MgRhCoSi [F-43m]; vdW-DF3-opt2; D(E) averaged from about 0.2 eV below to about 0.2 eV above E$_{F}$: 0.454 states/eV per atom; ⟨v$_{F}$⟩: 3.359 10⁵ m/s
NbTe2 [P63/mmc], +1% biaxial strain in the (0001) plane; vdW-DF2; D(E) averaged from about 0.4 eV below to about 0.4 eV above E$_{F}$: 0.695 states/eV per atom
Cu4In3Ga5 [P4/mbm]; DFT-PBEsol; formation energy per atom: 0.1 eV/atom
bismuth oxyselenide [C2/c], point defect O$_{\mathrm{Se}}$; r2SCAN+rVV10 with HSE06 band edges (remark: further charges may be stable); (2+/0) level relative to the valence band maximum: 0.67 eV; (2+/0) level's depth below the conduction band minimum: 0.94 eV
ScIn2Te2S2 [Cm]; r2SCAN+SOC; formation energy per atom: -0.9 eV/atom
Na2H6PtO6 [P-3], sheet, 2 layers; HSE06+D3; calculated E$_{g}$ (direct): 4.827 eV
AlVSbO$_{6}$ [P4$_{2}$nm]; r2SCAN+U; average partial charge on aluminum by Bader partitioning: 2.60 e; average partial charge on vanadium by Bader partitioning: 2.27 e; average partial charge on antimony by Bader partitioning: 3.10 e; average partial charge on oxygen by Bader partitioning: -1.33 e
V2ReS4Se2 [P3m1]; optB88-vdW (remark: doubtful: it includes the strain energy of another functional's geometry); formation energy per atom: -0.8 eV/atom